At the r²SCAN + spin-orbit coupling level, Na₄InIr₃S₈ (R3̄m) shows a valence-band spin splitting of 0.00 meV, a valence-band linear Rashba/Dresselhaus spin-splitting coefficient of 0.00 eV Å, a spin-orbit-induced spin splitting in the conduction band of 0.00 meV and a CB spin-splitting coefficient α of 0.00 eV Å. At the r²SCAN + spin-orbit coupling level, NaTl₃(SeO₄)₂ (P3̄m1) shows a valence-band spin splitting of 0.00 meV, a valence-band linear Rashba/Dresselhaus spin-splitting coefficient of 0.00 eV Å, a spin-orbit-induced spin splitting in the conduction band of 0.00 meV and a CB spin-splitting coefficient α of 0.00 eV Å. According to r²SCAN + spin-orbit coupling, CsKTiS₃ (C2/c) has a valence-band spin splitting of 0.00 meV, a valence-band linear Rashba/Dresselhaus spin-splitting coefficient of 0.00 eV Å, a spin-orbit-induced spin splitting in the conduction band of 0.00 meV and a CB spin-splitting coefficient α of 0.00 eV Å. At the r²SCAN + spin-orbit coupling level, Rb₂SrCeBr₈ (P2/m) shows a valence-band spin splitting of 0.00 meV, a valence-band linear Rashba/Dresselhaus spin-splitting coefficient of 0.00 eV Å, a spin-orbit-induced spin splitting in the conduction band of 0.00 meV and a CB spin-splitting coefficient α of 0.00 eV Å. According to r²SCAN + spin-orbit coupling, C₁₄H₈I₂N₄ (P2₁/c) has a valence-band spin splitting of 0.00 meV, a valence-band linear Rashba/Dresselhaus spin-splitting coefficient of 0.00 eV Å, a spin-orbit-induced spin splitting in the conduction band of 0.00 meV and a CB spin-splitting coefficient α of 0.00 eV Å. According to r²SCAN + spin-orbit coupling, RbAgLaCl₅ (C2/c) has a valence-band spin splitting of 0.00 meV, a valence-band linear Rashba/Dresselhaus spin-splitting coefficient of 0.00 eV Å, a spin-orbit-induced spin splitting in the conduction band of 0.00 meV and a CB spin-splitting coefficient α of 0.00 eV Å. According to r²SCAN + spin-orbit coupling, LaZnAsSe (R-3m) has a valence-band spin splitting of 0.00 meV, a valence-band linear Rashba/Dresselhaus spin-splitting coefficient of 0.00 eV Å, a spin-orbit-induced spin splitting in the conduction band of 0.00 meV and a CB spin-splitting coefficient α of 0.00 eV Å. At the r²SCAN + spin-orbit coupling level, InNb₃O₉ (P2₁) shows a valence-band spin splitting of 1 meV, a spin-orbit-induced spin splitting in the conduction band of 0.00 meV and a CB spin-splitting coefficient α of 0.05 eV Å. According to r²SCAN + spin-orbit coupling, KBa2P5 (Cmc21) has a valence-band spin splitting of 0.00 meV and a spin-orbit-induced spin splitting in the conduction band of 4 meV. At the r²SCAN + spin-orbit coupling level, K2NiF4-type distrontium stannate (I4/mmm) shows a valence-band spin splitting of 0.00 meV, a valence-band linear Rashba/Dresselhaus spin-splitting coefficient of 0.00 eV Å, a spin-orbit-induced spin splitting in the conduction band of 0.00 meV and a CB spin-splitting coefficient α of 0.00 eV Å. According to r²SCAN + spin-orbit coupling, Mg2(PO4)(OH) (Pnma) has a valence-band spin splitting of 0.00 meV, a valence-band linear Rashba/Dresselhaus spin-splitting coefficient of 0.00 eV Å, a spin-orbit-induced spin splitting in the conduction band of 0.00 meV and a CB spin-splitting coefficient α of 0.00 eV Å. According to r²SCAN + spin-orbit coupling, bulk Janus 2H-molybdenum sulfoselenide has a valence-band spin splitting of 0.00 meV and a spin-orbit-induced spin splitting in the conduction band of 8 meV. At the r²SCAN + spin-orbit coupling level, CsSb₂F₇ (C2/c) shows a valence-band spin splitting of 0.00 meV, a valence-band linear Rashba/Dresselhaus spin-splitting coefficient of 0.00 eV Å, a spin-orbit-induced spin splitting in the conduction band of 0.00 meV and a CB spin-splitting coefficient α of 0.00 eV Å. At the r²SCAN + spin-orbit coupling level, Na₈Sb₂Po (Immm) shows a valence-band spin splitting of 0.00 meV, a valence-band linear Rashba/Dresselhaus spin-splitting coefficient of 0.00 eV Å, a spin-orbit-induced spin splitting in the conduction band of 0.00 meV and a CB spin-splitting coefficient α of 0.00 eV Å. According to r²SCAN + spin-orbit coupling, AgCd2GaSe4 (Cm) has a valence-band spin splitting of 7 meV, a valence-band linear Rashba/Dresselhaus spin-splitting coefficient of 0.90 eV Å, a spin-orbit-induced spin splitting in the conduction band of 7 meV and a CB spin-splitting coefficient α of 0.88 eV Å. At the r²SCAN + spin-orbit coupling level, potassium hexafluoroiodate(V) (R3̄) shows a valence-band spin splitting of 0.00 meV, a valence-band linear Rashba/Dresselhaus spin-splitting coefficient of 0.00 eV Å, a spin-orbit-induced spin splitting in the conduction band of 0.00 meV and a CB spin-splitting coefficient α of 0.00 eV Å. According to r²SCAN + spin-orbit coupling, C₁₆H₁₃BrN₄O₄S (P1̄) has a valence-band spin splitting of 0.00 meV, a valence-band linear Rashba/Dresselhaus spin-splitting coefficient of 0.00 eV Å, a spin-orbit-induced spin splitting in the conduction band of 0.00 meV and a CB spin-splitting coefficient α of 0.00 eV Å. According to r²SCAN + spin-orbit coupling, TlVCl₆ (R3̄) has a valence-band spin splitting of 0.00 meV, a valence-band linear Rashba/Dresselhaus spin-splitting coefficient of 0.00 eV Å, a spin-orbit-induced spin splitting in the conduction band of 0.00 meV and a CB spin-splitting coefficient α of 0.00 eV Å. At the r²SCAN + spin-orbit coupling level, Na₃Sr₂SbO₆ (C2/m) shows a valence-band spin splitting of 0.00 meV, a valence-band linear Rashba/Dresselhaus spin-splitting coefficient of 0.00 eV Å, a spin-orbit-induced spin splitting in the conduction band of 0.00 meV and a CB spin-splitting coefficient α of 0.00 eV Å. At the r²SCAN + spin-orbit coupling level, beryllium telluride (P4₂/mnm) shows a valence-band spin splitting of 0.00 meV, a valence-band linear Rashba/Dresselhaus spin-splitting coefficient of 0.00 eV Å, a spin-orbit-induced spin splitting in the conduction band of 0.00 meV and a CB spin-splitting coefficient α of 0.00 eV Å. According to r²SCAN + spin-orbit coupling, CaCrO4·H2O (Pbca) has a valence-band spin splitting of 0.00 meV, a valence-band linear Rashba/Dresselhaus spin-splitting coefficient of 0.00 eV Å, a spin-orbit-induced spin splitting in the conduction band of 0.00 meV and a CB spin-splitting coefficient α of 0.00 eV Å. At the r²SCAN + spin-orbit coupling level, Rb₂KRhCl₆ (P3̄m1) shows a valence-band spin splitting of 0.00 meV, a valence-band linear Rashba/Dresselhaus spin-splitting coefficient of 0.00 eV Å, a spin-orbit-induced spin splitting in the conduction band of 0.00 meV and a CB spin-splitting coefficient α of 0.00 eV Å. At the r²SCAN + spin-orbit coupling level, NH₄B₅O₆(OH)₄·2H₂O (Aea2) shows a valence-band spin splitting of 0.00 meV and a spin-orbit-induced spin splitting in the conduction band of 0.00 meV. According to r²SCAN + spin-orbit coupling, Li₂Hf(BO₃)₂ (P3̄) has a valence-band spin splitting of 0.00 meV, a valence-band linear Rashba/Dresselhaus spin-splitting coefficient of 0.00 eV Å, a spin-orbit-induced spin splitting in the conduction band of 0.00 meV and a CB spin-splitting coefficient α of 0.00 eV Å.